First-principles data

Formula & Symmetry & Functional & Energy above the hull (EAH) [meV/atom] & Cohesive energy [eV/atom] & DOS at E$_F$ [per eV per atom] & Bare Sommerfeld coefficient [mJ/(mol K²)] & Mass density [g/cm3] \\
\hline
Ti$_2$CrRu & P4/mmm & r2SCAN & 50 & 5.17 & 0.92 & 8.64 & 7.12 \\